Calculated properties

Within r²SCAN, NaLi2Sb (No. 160) is found to have a cell volume (hexagonal axes, 24 atoms) of 489.4 Å³.

Ca3AsSb (No. 221) was studied in r2SCAN+rVV10, where its cell volume (Z = 1) equals 162.8 Å³.

Within r2SCAN+SOC, Zn8PdPt (No. 83) is found to have a cell volume of 139.2 Å³ and a number of atoms in the cell of 10.

PtAu2In (No. 123) was studied in DFT-LDA, where its cell volume equals 67.39 Å³ and its number of atoms in the cell equals 4.

Pt3Si (No. 12) was studied in HSE, where its cell volume equals 235.4 Å³ and its number of atoms in the cell equals 16.

Within GGA-PBE, ordered SrHf0.5Ti0.5O3 (No. 87) is found to have a cell volume of 262.7 Å³, a number of atoms in the cell of 20 and a volume per atom of 13.14 Å³.

Within SevenNet-0 (machine-learned potential), Ge2Sn2STe3 (P4/mmm) is found to have a cell volume (8 atoms) of 226.6 Å³.

In2GaNAs2 (No. 44) was studied in r²SCAN, where its cell volume (12 atoms) equals 258.8 Å³.

Within GGA-PBE, Ca2AuIn (No. 225) is found to have a cell volume of 421.9 Å³ and a number of atoms in the cell of 16.

Within GAM, Ag4Al (Immm) is found to have a cell volume (Z = 2) of 180.4 Å³.

Hf2V2Zn3 (No. 191) was studied in r²SCAN, where its cell volume (Z = 1) equals 111.0 Å³.

Within PET-OMat-S (machine-learned potential), Ca3SnPb2Te6 (No. 12) is found to have a cell volume (24 atoms) of 810.3 Å³.

Within r2SCAN+rVV10, ZrSSe (No. 156) is found to have a cell volume of 218.1 Å³ and a number of formula units Z of 3.

Pb2ZrHfO6 (No. 225) was studied in SevenNet-0 (machine-learned potential), where its cell volume equals 585.3 Å³ and its number of formula units Z equals 4.

K2AlBZrO6 (R3m) was studied in MACE-MPA-0 (machine-learned potential), where its cell volume (hexagonal axes) equals 489.5 Å³ and its number of atoms in the cell equals 33.

Within GGA-PBE, Ga4Sb3As (No. 215) is found to have a cell volume of 227.2 Å³, a number of formula units Z of 1 and a volume per atom of 28.40 Å³.